When scandium cadmium oxide (Sc2CdO4) (R3m) is calculated with HSE06+BSE, the Eb (lowest direct exciton) is 0.502 eV, the E_opt (first bright exciton) is 3.234 eV and the BSE refractive index at 589 nm is 2.143. When Hf3Ge2 (P4/mbm) is calculated with DFT (r2SCAN), the free-carrier plasma frequency is 3.4 eV, the root mean square electron velocity on the Fermi surface is 0.36 ×10⁶ m/s, the density of states at the Fermi level for both spins is 0.64 per eV per atom, the electron–phonon coupling constant λ is 0.48, the λtr is 0.51 and the energy below which phonons contribute 50% of the transport coupling constant λtr is 13 meV. We ran rVV10 on 3R-NbS2 ((0001) biaxial strain, ε = -1%) and found that its lowest zone-center optical phonon frequency (negative if imaginary) is 207.1 1/cm. We ran DFT (r2SCAN) on Sr3Tl2Pb intermetallic (Cmmm) and found that its g(EF) is 0.51 per eV per atom. When face-centered cubic Au ((111) biaxial strain, ε = +1.5%) is calculated with DFT (r2SCAN), the imaginary part of the refractive index at 193 nm is 1.317. We ran DFT (r2SCAN) on Co72B28 amorphous alloy (remark: a learned potential made the glass; this method failed its lab check) and found that its vibrational thermal conductivity κ_vib (300 K) is 0.89 W/(m K). When Fe4Ir (I4/m) (-1.2% biaxial strain in the (100) plane) is calculated with DFT (PBEsol) (remark: doubtful), the strain energy is 3.634 meV per atom. When PbHg3S2Se2 (Fmm2) is calculated with PBEsol+D3(BJ), the calculated minimum direct band gap is 1.258 eV. When scandium hafnium titanium nitride (Sc3HfTi2N6) (C2/m) is calculated with DFT (r2SCAN), the plasma energy is 5.49 eV, the r.m.s. Fermi speed is 6.39 ×10⁵ m/s, the ρλ is 10.8 ×10⁻¹⁶ Ω m², the minimum plasma energy ħω_p is 5.43 eV, the Drude plasma energy (maximum over directions) is 5.56 eV and the product of bulk resistivity and mean free path (ρ0λ) along the optimal axis is 10.7 ×10⁻¹⁶ Ω m². When YAg2Al intermetallic (Fm-3m) is calculated with DFT (r2SCAN), the wavelength at the reflectance minimum is 660 nm and the dip reflectivity R_dip is 48 %. We ran DFT (r2SCAN) on the (100) surface of RuPdAl2 intermetallic (P4/mmm) and found that its surface energy γ is 2.0 J/m2. When La3Au7Ga4 intermetallic (C2/m) is calculated with DFT (r2SCAN), the calculated E_gap is 0.0 eV. We ran r²SCAN+rVV10 on RbK2Te3 (Cmcm) and found that its wavelength at the reflectance minimum is 440 nm and its dip reflectivity R_dip is 13 %. When Y4NiRh2 (R-3m) is calculated with DFT (r2SCAN), the unscreened free-electron (Drude) plasma energy is 4.00 eV, the minimum unscreened ħω_p over polarizations is 3.84 eV, the lowest plasmon excitation energy is 11.25 eV, the plasmonic quality factor −ε1/ε2 at 633 nm is 0.25, the αs (opaque sample) is 45 % and the T_lum (film thickness 10 nm) is 38 %. We ran DFT (r2SCAN) on Pd7Ga3 intermetallic (C2/m) and found that its u_rms(Pd) along a at 298 K is 0.083 Å, its √⟨u_b²⟩ of Pd at 298 K is 0.082 Å, its root-mean-square displacement of palladium along the c axis at 298 K is 0.086 Å, its u_rms(Ga) along a at 298 K is 0.089 Å, its √⟨u_b²⟩ of Ga at 298 K is 0.082 Å and its root-mean-square displacement of gallium along the c axis at 298 K is 0.108 Å. We ran DFT (r2SCAN) on thallium zinc technetium fluoride (Tl2Zn3TcF12) (R-3m) and found that its magnetic moment on the technetium atom is 1.73 Bohr magnetons. When δ-Ho2S3 is calculated with DFT (r2SCAN), the electron DOS effective mass is 0.73 m₀, the effective density of states in the conduction band at 300 K is 1.6e+19 cm^-3, the spacing of the two lowest CBs is 0.09 eV, the valence-band hole effective mass is 1.2 m₀, the mh* (DOS) is 1.1 m₀ and the NV (300 K) is 3e+19 cm^-3. When Cs2CdGeTe4 (Fddd) is calculated with r²SCAN+rVV10, the enthalpy of formation is -0.8 eV/atom. When ordered BaSb0.5As0.5 (Cmcm) is calculated with r²SCAN+rVV10, the nearest-neighbour bond length d(Sb–As) is 2.70 Å and the nearest-neighbour bond length d(Ba–As) is 3.35 Å. We ran r²SCAN+rVV10 with HSE06 band edges on 1L-WTe2/1L-ZrS2 (remark: unreliable, as it has next to no gap) and found that its conduction band offset ΔEc (positive if lower in ZrS2) is 1.21 eV. When WPt5 intermetallic (P-62m) (under 3 GPa) is calculated with DFT (r2SCAN), the volume is 15 Å³ per atom. When a neutral Sn-on-In antisite (Sn_{In}) in manganese indium tin oxide (MnIn2SnO6) (R-3) (30-atom supercell, elemental reference states) is calculated with hybrid DFT (HSE06) (remark: not the ground state; doubtful: it includes the strain energy of another functional's geometry), the ΔEf is 1.5 eV. When LaPt2Zn3 intermetallic (P6/mmm) is calculated with DFT (r2SCAN), the reflectance at 450 nm is 41 %, the reflectance at 550 nm is 56 %, the reflectance at 633 nm is 65 % and the reflectance at 650 nm is 66 %. When HoCrTeO6 (P-31c) is calculated with r²SCAN+U, the net magnetic moment excluding 4f moments is 0.00 μB per formula unit. We ran DFT (r2SCAN) on SrZnIn intermetallic (C2/m) and found that its 400–700 nm absorption cross section per volume of a sphere in water in the small-particle limit is 17 μm²/μm³ and its 700–1350 nm absorption cross section per volume of a sphere in water in the small-particle limit is 4.9 μm²/μm³. We ran DFT (r2SCAN) on La2Ga2Al intermetallic (C2/m) and found that its enthalpy of formation is -0.7 eV/atom. When thallium tin telluride (Tl2SnTe3) (Pnma) is calculated with DFT (r2SCAN), the ρ is 7.11 g cm⁻³, the energy above the convex hull of competing phases is -16 meV per atom and the E_coh is 2.70 eV/atom. When it is measured, the density is 7.6 g/cm³ (orthorhombic, calculated from lattice parameters, X-ray density). When sodium lithium zirconium sulfide (Na3LiZr2S6) (C2/m) is calculated with hybrid DFT (HSE06), the calculated lowest direct bandgap is 2.71 eV and the calculated band gap with SOC is 2.52 eV. When inverse spinel NiFe2O4 (Imma) (temperature: 600 K) is calculated with r²SCAN+U, the lattice contribution to the thermal conductivity is 13 W/(m K), the monoisotopic lattice thermal conductivity is 13 W/(m K), the lattice thermal conductivity at a crystallite size of 100 nm is 7.1 W/(m K), the thermal diffusivity due to phonons is 3.4 mm²/s, the isochoric heat capacity per unit volume is 3.70 MJ/(m³ K) and the Cv-weighted anharmonic phonon linewidth as % of frequency is 2.7. We ran DFT (r2SCAN) on lanthanum gold antimonide (La3Au3Sb4) (I-43d) and found that its volume is 27 Å³ per atom. We ran DFT (r2SCAN) on copper gallium germanide (CuGaGe) (F-43m) and found that its enthalpy of formation is 0.0 eV/atom. We ran r²SCAN with spin–orbit coupling on hole-type charge carriers in C2H5LiS (P21/c) and found that its absolute Seebeck coefficient S(T = 600 K) at doping level N = 1e+18 cm⁻³ is 785 μV/K, its absolute Seebeck coefficient S(T = 600 K) at doping level N = 1e+19 cm⁻³ is 587 μV/K, its absolute Seebeck coefficient S(T = 600 K) at doping level N = 1e+20 cm⁻³ is 388 μV/K and its absolute Seebeck coefficient S(T = 600 K) at doping level N = 1e+21 cm⁻³ is 185 μV/K.